{"formula": "TeTi₃", "sg": "No. 140", "xc": "DFT-r2SCAN", "shear modulus [GPa]": 40.7, "Young's modulus E [GPa]": 109}
{"formula": "AlBa₂O₆Sb", "sg": "No. 225", "xc": "DFT-r2SCAN", "shear modulus [GPa]": 103, "Young's modulus E [GPa]": 256}
{"formula": "MgO₃V", "sg": "No. 62", "xc": "DFT-r2SCAN", "shear modulus [GPa]": 56, "Young's modulus E [GPa]": 144}
{"formula": "BeMgN₄Si₂", "sg": "No. 7", "xc": "DFT-PBE", "shear modulus [GPa]": 123, "Young's modulus E [GPa]": 301}
{"formula": "LuRh4B4", "sg": "P42/nmc", "xc": "DFT-PBE", "shear modulus [GPa]": 93.6, "Young's modulus E [GPa]": 248}
{"formula": "Ta3B8", "sg": "P6/mmm", "xc": "DFT-r2SCAN", "shear modulus [GPa]": 238, "Young's modulus E [GPa]": 555}
{"formula": "B₈Ba₃O₁₆Sr", "sg": "No. 13", "xc": "r2SCAN+rVV10", "shear modulus [GPa]": 32, "Young's modulus E [GPa]": 84}
{"formula": "GdB4", "sg": "P4/mbm", "xc": "DFT-r2SCAN", "shear modulus [GPa]": 155.1, "Young's modulus E [GPa]": 362, "experiment": "Young's modulus 380 GPa"}
{"formula": "N₂WZn", "sg": "No. 194", "xc": "DFT-r2SCAN", "shear modulus [GPa]": 126, "Young's modulus E [GPa]": 330}
{"formula": "CoGe", "sg": "Pnma", "xc": "DFT-r2SCAN", "shear modulus [GPa]": 99, "Young's modulus E [GPa]": 244}
{"formula": "AgLu₂", "sg": "No. 139", "xc": "DFT-r2SCAN", "shear modulus [GPa]": 32, "Young's modulus E [GPa]": 84}
{"formula": "HfCrSi", "sg": "Pnma", "xc": "DFT-PBE", "shear modulus [GPa]": 96, "Young's modulus E [GPa]": 243}
{"formula": "CLi₂O₃", "sg": "No. 105", "xc": "DFT-r2SCAN", "shear modulus [GPa]": 19.3, "Young's modulus E [GPa]": 52}
{"formula": "Zr4AsTe3", "sg": "P-6m2", "xc": "DFT-r2SCAN", "shear modulus [GPa]": 68, "Young's modulus E [GPa]": 167}
{"formula": "Nb₃S₆Sn", "sg": "No. 182", "xc": "DFT-PBE", "shear modulus [GPa]": 41, "Young's modulus E [GPa]": 100}
{"formula": "H₂MoRu₅", "sg": "No. 8", "xc": "DFT-PBE", "shear modulus [GPa]": 177, "Young's modulus E [GPa]": 443}